Calculated properties

crystal & space group & theory & result \\
\hline
La2Rh2Li & P4/mbm & PET-OMAD-S (machine-learned potential) & unit cell volume 222.3 Å³; number of atoms in the cell 10 \\
LiMgAlIrO$_{6}$ & #5 & DFT-r2SCAN & unit cell volume (20 atoms) 218.8 Å³; volume per atom 10.94 Å³ \\
GaAl$_{3}$N$_{3}$P & #38 & DFT (LDA) & conventional cell volume 199.5 Å³; number of formula units Z 2 \\
mercury diiodide (HgI$_{2}$) & #36 & r2SCAN+D3(BJ) & unit cell volume (12 atoms) 484.0 Å³ \\
zinc-blende boron monophosphide & - & DFT-PBE & volume of the conventional unit cell (8 atoms) 93.97 Å³ \\
Cr$_{3}$Si$_{4}$ & #139 & DFT-PBEsol & unit-cell volume 161.8 Å³; number of atoms in the cell 14 \\
B$_{4}$AsBi$_{3}$ & #121 & DFT-r2SCAN & unit cell volume 298.6 Å³; number of atoms in the cell 16 \\
RbCsPdC$_{2}$ & #156 & DFT-PBEsol & cell volume V 135.1 Å³; number of atoms in the cell 5 \\